DFT results

Ca2PaIr2 (C2/c) was studied in DFT-r2SCAN, where its formation energy from the elements equals -0.69 eV per atom.